Calculated properties

We ran r2SCAN on monoclinic Si4SSe7 (No. 5) and found that its density ρ is 3.716 g/cm³, its average distance from each atom to its closest neighbor is 2.253 Å, its unit-cell parameter a is 10.75 Å, its cell length b is 5.880 Å, its lattice constant c is 10.85 Å and its angle between the a and c axes of the conventional cell is 114.7 °. When MgCu2-type BaPd2 is calculated with r2SCAN, the density ρ is 9.04 g/cm³, the energy relative to competing phases is -73 meV atom⁻¹, the E_coh is 4.06 eV atom⁻¹ and the DOS(EF) is 0.19 per eV per atom. When tetragonal RaZnCl4 (No. 88) is calculated with r²SCAN+rVV10, the density ρ is 4.15 g/cm³, the energy relative to competing phases is -1 meV atom⁻¹ and the E_coh is 3.63 eV atom⁻¹. When orthorhombic Be2I3Br (No. 17) is calculated with r²SCAN+rVV10, the density ρ is 4.34 g/cm³, the energy relative to competing phases is 16 meV atom⁻¹ and the E_coh is 3.02 eV atom⁻¹. When β-CsBiS2 is calculated with r²SCAN+rVV10, the density ρ is 4.88 g/cm³, the energy relative to competing phases is 54 meV atom⁻¹ and the E_coh is 3.25 eV atom⁻¹. When trigonal Li2PdCl6 (No. 162) is calculated with vdW-DF-cx, the density ρ is 3.12 g/cm³ and the energy relative to competing phases is 112 meV atom⁻¹. We ran r²SCAN+rVV10 on rhombohedral TlMn3AlO8 (No. 160) and found that its density ρ is 4.72 g/cm³, its energy relative to competing phases is 44 meV atom⁻¹ and its E_coh is 5.17 eV atom⁻¹. We ran r2SCAN on tetragonal RbMn2NTe (No. 107) and found that its density ρ is 4.98 g/cm³, its energy relative to competing phases is 298 meV atom⁻¹ and its E_coh is 3.40 eV atom⁻¹.